With DFT (r2SCAN), we obtain for LaPS [Pnma, No. 62] a V_zz(La) of -5.72 ×10²¹ V/m², a quadrupole asymmetry parameter for lanthanum of 0.66, an absolute value of the nuclear quadrupole coupling constant of lanthanum of 28.5 MHz, a max. NQR freq. (La) of 5.83 MHz, a V_zz(P) of -13.6 ×10²¹ V/m² and a quadrupole asymmetry parameter for phosphorus of 0.47.

Calculations on Mg2Pd5Zn5 [C2/m, No. 12] with DFT (r2SCAN) yield an average Bader charge of Mg of 1.56 e, an average Bader charge of Pd of -0.86 e and an average Bader charge of Zn of 0.24 e.